DFT results

DFT (r2SCAN) run on orthorhombic La2LuNbO7 (Ama2) finished: volume of the unit cell (44 atoms) = 620.5 Å³
BLYP run on trigonal SrMg2Bi2 (P-3m1) finished: unit cell volume (Z = 1) = 170.4 Å³
DFT (r2SCAN) run on orthorhombic Sc5Bi (Cmmm) finished: volume of the conventional unit cell (Z = 2) = 291.0 Å³, volume per atom = 24.25 Å³
r²SCAN+rVV10 run on trigonal Ti2SnPtS8 (P3m1) finished: unit cell volume (Z = 1) = 243.4 Å³
DFT (r2SCAN) run on monoclinic FeCo3B4 (Pm) finished: cell volume (8 atoms) = 61.36 Å³
r²SCAN+rVV10 run on orthorhombic Ba4NBr3 (Pmn2_1) finished: cell volume (16 atoms) = 626.2 Å³
DFT (r2SCAN) run on La2Au7Sb3 (R32) finished: unit cell volume (hexagonal axes) = 835.2 Å³, number of formula units Z = 3
DFT (r2SCAN) run on Sr6MgTe8O22 (P1) finished: unit cell volume = 650.5 Å³, number of atoms in the cell = 37